Simulation summary

When Ru₅Al₄Ge (space group P4/mmm) is calculated with r2SCAN, the interband ε2 (3 eV) is 12 and the interband ε2 (5 eV) is 6.4.

When TaAs₂(201̄)/Li₂S(111) is calculated with r2SCAN+rVV10, the shortest distance across is 2.60 Å and the interface dipole is 0.93 eV.